Computed values

compound; space group; functional; cell volume [Å³]; number of formula units Z
Sn4SSe2Te; P4mm; r2SCAN meta-GGA; 228.3; 1